First-principles data

r2SCAN gives Mg6Al7 intermetallic (R-3m) (temperature: 300) a share of the heat-carrying phonons' scattering that is by four-phonon collisions at 300 K by the Boltzmann equation in r2SCAN of 9.1 % and a free path beyond which half of the heat is carried at 300 K by the Boltzmann equation in r2SCAN of 9.6 nm.